DFT results

* WMoS2Se2 (space group No. 156): GFN1-xTB (tight binding) cell volume V 109.9 Å³, number of formula units Z 1
* CsGaH4 (space group F-43m): r²SCAN cell volume V (Z = 4) 491.5 Å³
* Bi3AlSe6 (space group R3m): r²SCAN+D3(BJ) cell volume V (hexagonal axes) 809.7 Å³, number of atoms in the cell 30
* BaMgGaAl2 (space group No. 44): r²SCAN cell volume V 244.7 Å³, number of atoms in the cell 10
* La2Sc2Ge2C (space group No. 139): PET-OMAD-S (machine-learned potential) cell volume V (Z = 2) 314.8 Å³, volume per atom 22.49 Å³
* MgZnAl3 (space group P21/m): r²SCAN cell volume V (10 atoms) 174.6 Å³
* Na3Sr3FeAs4 (space group No. 186): r²SCAN cell volume V 596.9 Å³, number of formula units Z 2
* Sc2TeSe3 (space group P1): PET-OMat-S (machine-learned potential) cell volume V 317.8 Å³, number of formula units Z 2
* KAuC2 (space group No. 12): GGA-PBEsol (remark: doubtful: it relaxed to a cell whose proportions differ from the given one's by over 8%) cell volume V 185.3 Å³, number of formula units Z 2
* CoPt3Ni12 (space group No. 123): EAM (force field) cell volume V (16 atoms) 181.0 Å³
* rhodium aluminide (RhAl) (space group No. 166): PET-OMAD-S (machine-learned potential) cell volume V (hexagonal axes, Z = 3) 78.57 Å³, volume per atom 13.10 Å³
* WC-type molybdenum monocarbide: CHGNet 0.3.0 (machine-learned potential) cell volume V 20.90 Å³, number of atoms in the cell 2
* PtSSe (space group Cm): rVV10 cell volume V 374.3 Å³, number of formula units Z 6
* Hf2WTi2N5 (space group No. 44): MACE-MPA-0 (machine-learned potential) cell volume V (Z = 2) 213.4 Å³
* TlMgInCl6 (space group No. 149): HSE cell volume V (Z = 1) 270.5 Å³, volume per atom 30.05 Å³
* MoPt3 (space group No. 221): GGA-PBEsol cell volume V (4 atoms) 60.35 Å³
* marcasite-type osmium diphosphide: GGA-PBEsol cell volume V 87.27 Å³, number of formula units Z 2, volume per atom 14.55 Å³
* Cs2RbCl3 (space group No. 65): r²SCAN+rVV10 cell volume V 391.4 Å³, number of atoms in the cell 12, volume per atom 32.62 Å³
* dicalcium aluminate (Ca2Al2O5) (space group No. 46): r²SCAN cell volume V 405.4 Å³, number of formula units Z 4
* manganese phosphide (MnP) (space group No. 194): optB88-vdW (remark: not the ground state; doubtful) cell volume V (4 atoms) 52.16 Å³, volume per atom 13.04 Å³
* cubic GeTe (space group Fm-3m): SevenNet-l3i5 (machine-learned potential) cell volume V (Z = 4) 217.3 Å³
* Mn2Fe4Ga2C (space group No. 123): r²SCAN cell volume V 108.7 Å³, number of atoms in the cell 9
* KNaTl2Br4 (space group No. 10): GGA-PBEsol cell volume V 264.8 Å³, number of formula units Z 1
* Be3Zn3Se4Te2 (space group No. 156): SevenNet-0 (machine-learned potential) cell volume V 266.9 Å³, number of formula units Z 1
* MgHgZnSe3 (space group P3m1): BLYP cell volume V (6 atoms) 172.4 Å³, volume per atom 28.73 Å³
* Cs2AuPCl6 (space group No. 123): r²SCAN+D3(BJ) cell volume V 270.6 Å³, number of atoms in the cell 10, volume per atom 27.06 Å³
* CdMg2ZnTe4 (space group Pmm2): r²SCAN cell volume V (8 atoms) 261.8 Å³
* PbSb (space group No. 187): GGA-PBEsol cell volume V (Z = 1) 55.88 Å³, volume per atom 27.94 Å³
* CdIn2PbO6 (space group R3): SevenNet-l3i5 (machine-learned potential) cell volume V (hexagonal axes, Z = 3) 418.4 Å³
* gallium arsenate (GaAsO4) (space group No. 20): r²SCAN cell volume V (24 atoms) 356.1 Å³
* Y4AsTeSe2 (space group No. 10): r²SCAN+rVV10 cell volume V (8 atoms) 201.8 Å³
* AgBiP2Se6 (space group No. 148): BLYP (remark: it relaxed far from the starting structure) cell volume V (hexagonal axes) 3221 Å³, number of formula units Z 6